compound & symmetry & functional & result \\
\hline
trigonal KAlSnSb$_{2}$ & P3m1, #156 & r2SCAN+rVV10 & unit cell volume 167.8 Å³; number of atoms in the cell 5 \\
alpha-quartz GeO2 & P3221 & GGA-PBE & volume of the conventional unit cell 127.6 Å³; number of atoms in the cell 9 \\